DFT results

When BiCuS2 (space group Pnma) is calculated with PET-MAD-S 1.6 (machine-learned potential), the unit cell volume is 352.9 Å³ and the number of atoms in the cell is 16.

We ran r2SCAN on FeHfMgSc (space group P4mm) and found that its unit cell volume (4 atoms) is 78.00 Å³.

When AsBa2Ge2P3 (space group C2) is calculated with HSE06, the unit cell volume is 423.2 Å³ and the number of formula units Z is 2.

When SnO2 (space group Fd-3m) is calculated with r2SCAN, the unit cell volume (Z = 8) is 690.8 Å³ and the volume per atom is 28.79 Å³.

We ran r2SCAN on HfO8Si2Th (space group C2/c) and found that its unit cell volume (96 atoms) is 1161 Å³.

We ran r2SCANh on Ag8N16NbP7 (space group P-4) and found that its unit cell volume is 366.4 Å³, its number of formula units Z is 1 and its volume per atom is 11.45 Å³.

When HgO (space group C2/c) is calculated with r2SCAN+rVV10, the unit cell volume (Z = 4) is 128.5 Å³ and the volume per atom is 16.06 Å³.

We ran PET-OMAD-S+D3(BJ) (machine-learned potential) on BiPSSr4 (space group I4mm) and found that its unit cell volume (14 atoms) is 457.6 Å³.

We ran LDA on Al4Ni3Y (space group Im-3m) and found that its unit cell volume is 228.3 Å³, its number of atoms in the cell is 16 and its volume per atom is 14.27 Å³.

When As3Ga2GeIn2PSi (space group Cm) is calculated with r2SCAN+rVV10, the unit cell volume (20 atoms) is 474.6 Å³.

When RbPt2S3 (space group R-3m) is calculated with r2SCAN, the unit cell volume (hexagonal axes) is 880.9 Å³, the number of atoms in the cell is 36 and the volume per atom is 24.47 Å³.

We ran r2SCAN on NaCl-type lanthanum monoxide and found that its unit cell volume is 136.5 Å³ and its number of formula units Z is 4.

We ran PBEsol on Hg3MgS2Se2 (space group R-3m) and found that its unit cell volume (hexagonal axes) is 502.8 Å³, its number of formula units Z is 3 and its volume per atom is 20.95 Å³.

We ran PBEsol on Al3B3In2N8 (space group Pm) and found that its unit cell volume (16 atoms) is 154.3 Å³ and its volume per atom is 9.646 Å³.

We ran PBEsol on TiNb2Fe2Pd (space group I4mm) and found that its unit cell volume is 337.5 Å³ and its number of formula units Z is 4.

We ran r2SCAN+rVV10 on NaTaTe2 (space group P63/mmc) and found that its unit cell volume (8 atoms) is 198.5 Å³.

We ran MACE-MPA-0+D3(BJ) (machine-learned potential) on BiSbTe3 (space group C2/m) and found that its unit cell volume is 656.5 Å³ and its number of formula units Z is 4.

When ordered Zr2.5Ti0.5Si2 (space group P4/m) is calculated with r2SCAN, the unit cell volume is 182.1 Å³ and the number of atoms in the cell is 10.

We ran r2SCAN+U+rVV10 on Br12V2W (space group P-31m) and found that its unit cell volume (Z = 1) is 427.2 Å³.

When K2Li2Se4Ti (space group C222) is calculated with vdW-DF, the unit cell volume (18 atoms) is 525.6 Å³.

We ran vdW-DF2 on AlCNb2 MAX phase and found that its unit cell volume (8 atoms) is 122.9 Å³ and its volume per atom is 15.36 Å³.

When Fe2KSe3 (space group Cmcm) is calculated with PBE, the unit cell volume is 606.3 Å³ and the number of formula units Z is 4.

We ran r2SCAN+rVV10 on MgNaSb (space group P4/nmm) and found that its unit cell volume is 162.4 Å³, its number of formula units Z is 2 and its volume per atom is 27.07 Å³.

When PdTa3 (space group Pm-3n) is calculated with AM05, the unit cell volume is 134.8 Å³, the number of formula units Z is 2 and the volume per atom is 16.86 Å³.

When pyrite-type ruthenium disulfide is calculated with PET-OMat (a learned potential that was trained on PBE), at its own relaxed structure and not DFT's, the unit cell volume is 180.4 Å³ and the number of atoms in the cell is 12.

We ran r2SCAN on Mg3CdO4 (space group Pmn21) and found that its unit cell volume is 204.2 Å³, its number of formula units Z is 2 and its volume per atom is 12.76 Å³.

When cubic rubidium niobate is calculated with PBE, the unit cell volume (5 atoms) is 67.38 Å³.

We ran PBEsol on Mg2N4SiSn (space group I-4) and found that its unit cell volume is 195.3 Å³ and its number of formula units Z is 2.

We ran r2SCAN+rVV10 on Cl4HoNa (space group P-1) and found that its unit cell volume is 288.8 Å³ and its number of formula units Z is 2.

When C3N4Zr7 (space group R-3m) is calculated with PBEsol, the unit cell volume (hexagonal axes) is 513.9 Å³, the number of formula units Z is 3 and the volume per atom is 12.24 Å³.

We ran r2SCAN+rVV10 on GaO6Sb3 (space group R3c) and found that its unit cell volume (hexagonal axes, Z = 6) is 1146 Å³ and its volume per atom is 19.10 Å³.

We ran r2SCAN+rVV10 on CrO8SbV (space group C2221) and found that its unit cell volume is 700.0 Å³, its number of formula units Z is 4 and its volume per atom is 15.91 Å³.